Computed values

DFT (r2SCAN) predicts that Ga7C (space group Cm) has a cell volume V of 2981 Å³, a number of atoms in the cell of 160 and a volume per atom of 18.63 Å³.

r2SCAN+U gives Cs₂LiNpBr₆ (space group Fm3̄m) a cell volume of 1427 Å³ and a number of formula units Z of 4.

DFT (r2SCAN) gives NdPtSi (space group I4₁md) a unit cell volume (Z = 4) of 256.0 Å³ and a volume per atom of 21.33 Å³.

r2SCAN+rVV10 gives CsYTe₂ (space group R3m) a unit cell volume (hexagonal axes) of 467.5 Å³ and a number of atoms in the cell of 12.

rigid-ion Morse (force field) gives α-quartz germanium dioxide (space group P3₂21) a volume of the conventional unit cell of 149.6 Å³ and a number of atoms in the cell of 9.

DFT-PBE predicts that GaAlN₂ (space group P3m1) has a volume of the unit cell (4 atoms) of 44.88 Å³.

DFT (r2SCAN) predicts that LaMn₆Sn₆ (space group P6/mmm) has a unit-cell volume (Z = 1) of 267.3 Å³.

DFT (r2SCAN) gives InGa4AlN6 (space group P3m1) a unit cell volume (12 atoms) of 142.5 Å³ and a volume per atom of 11.87 Å³.

PBE0 gives MgBeO₂ (space group I4̄2d) a cell volume of 143.8 Å³ and a number of formula units Z of 4.

r2SCAN+rVV10 gives NbO2Cl (space group P21/m) a cell volume (8 atoms) of 145.8 Å³ and a volume per atom of 18.23 Å³.

hybrid DFT (HSE06) predicts that SrZnS2O8 (space group P-3) has a unit cell volume (12 atoms) of 154.7 Å³.

DFT (r2SCAN) gives Ba₂NbO₄ (space group I4/mmm) a unit cell volume of 225.5 Å³ and a number of formula units Z of 2.